EAM (force field) predicts that Ti2W2Cu3 [P3m1] has a unit-cell volume (7 atoms) of 103.5 Å³ and a volume per atom of 14.78 Å³.
r²SCAN gives Li4BeO3 [Cc] a unit-cell volume (32 atoms) of 274.6 Å³.
r²SCAN+rVV10 gives tetragonal Ba3Cd2As2F4 [I4/mmm, no. 139] a unit-cell volume (22 atoms) of 484.9 Å³.
HSE gives tetragonal AuGaS2 [I-42d, no. 122] a unit-cell volume (16 atoms) of 340.6 Å³.
HSE gives Li2NdAlO4 [I-42m] a unit-cell volume of 172.3 Å³ and a number of atoms in the cell of 16.
r²SCAN+rVV10 predicts that Th(BH4)4 [I-42m] has a unit-cell volume (Z = 2) of 302.4 Å³.
rigid-ion Morse (force field) gives tetragonal Sr3Ti2SnO9 [P4/mmm, no. 123] a unit-cell volume of 188.2 Å³ and a number of formula units Z of 1.
r²SCAN predicts that NiIr2F9 [P321] has a unit-cell volume (Z = 1) of 153.0 Å³.
HSE gives Lu6CN2 [C2/m] a unit-cell volume (18 atoms) of 350.2 Å³.
r²SCAN+rVV10 predicts that NaHf3Pd4Pt [P4/nmm] has a unit-cell volume of 329.0 Å³ and a number of formula units Z of 2.
r²SCAN gives tetragonal Lu2NbRu2Os [P4/mmm, no. 123] a unit-cell volume (Z = 1) of 104.7 Å³.
GGA-PBEsol gives trigonal LiNbO3 a unit-cell volume (hexagonal axes) of 315.6 Å³, a number of formula units Z of 6 and a volume per atom of 10.52 Å³.
GGA-PBEsol gives tetragonal NaAgTlAlS4 [I-4, no. 82] a unit-cell volume of 382.3 Å³ and a number of atoms in the cell of 16.
RPBE gives tetragonal Pb2ZrRuO6 [P4mm, no. 99] a unit-cell volume of 140.4 Å³ and a number of atoms in the cell of 10.
r²SCAN gives CdIr2Te4 [Fd-3m] a unit-cell volume (56 atoms) of 1504 Å³.
PET-OMat-S (machine-learned potential) gives orthorhombic FePtNi2 [Pmma, no. 51] a unit-cell volume of 99.40 Å³, a number of formula units Z of 2 and a volume per atom of 12.42 Å³.
GGA-PBEsol gives La2PtAuAl6 [Cm] a unit-cell volume of 404.8 Å³ and a number of atoms in the cell of 20.
GGA-PBE predicts that Mo2PtNi [P2/m] has a unit-cell volume (4 atoms) of 58.08 Å³.
GGA-PBEsol predicts that cubic USi3 [Pm-3m, no. 221] has a unit-cell volume of 63.27 Å³ and a number of formula units Z of 1.
SevenNet-l3i5 (machine-learned potential) gives monoclinic AlTaN2O [C2/m, no. 12] a unit-cell volume (Z = 4) of 240.8 Å³.
r²SCAN predicts that monoclinic LaFeN3 [C2/m, no. 12] has a unit-cell volume of 319.2 Å³ and a number of atoms in the cell of 20.
r²SCAN+D4 predicts that P8S19 [R3] has a unit-cell volume (hexagonal axes) of 2492 Å³, a number of atoms in the cell of 81 and a volume per atom of 30.77 Å³.
r²SCAN gives monoclinic Na6ZnSn2 [C2/m, no. 12] a unit-cell volume of 502.2 Å³, a number of formula units Z of 2 and a volume per atom of 27.90 Å³.
revPBE gives L10 NiFe [P4/mmm] a unit-cell volume (2 atoms) of 23.35 Å³.
LDA predicts that alpha-La2S3 has a unit-cell volume of 471.3 Å³ and a number of atoms in the cell of 20.
GGA-PBEsol predicts that orthorhombic Sc6Zn2Cd3Si [Amm2, no. 38] has a unit-cell volume (24 atoms) of 465.7 Å³.
r²SCAN predicts that monoclinic HfTi2TaN4 [P2/m, no. 10] has a unit-cell volume (Z = 1) of 82.64 Å³.
PET-OMat-S (machine-learned potential) predicts that tetragonal Ta2VO6 [P42/mnm, no. 136] has a unit-cell volume (18 atoms) of 216.6 Å³ and a volume per atom of 12.03 Å³.
r²SCAN+rVV10 predicts that orthorhombic Zn2BeTe3 [Cmc21, no. 36] has a unit-cell volume (Z = 4) of 625.4 Å³.
GGA-PBEsol predicts that hexagonal Zr6NiGa2 [P-62m, no. 189] has a unit-cell volume (9 atoms) of 173.5 Å³.
GGA-PBE predicts that tetragonal GaSb [P4/mmm, no. 123] has a unit-cell volume of 151.3 Å³ and a number of atoms in the cell of 6.
r²SCAN gives hexagonal SmCuSn [P63mc, no. 186] a unit-cell volume of 134.5 Å³ and a number of atoms in the cell of 6.